Mn<sub>2</sub>AuSe<sub>4</sub> in C2/m was studied in hybrid DFT (HSE06), where its calculated E<sub>gap</sub> equals 0.0 eV.
Within DFT-PBEsol, Ca<sub>2</sub>TiSnO<sub>6</sub> in Fm-3m (same cell size and shape as Pb<sub>2</sub>TiSnO<sub>6</sub>) is found to have a calculated E<sub>gap</sub> of 3.1 eV.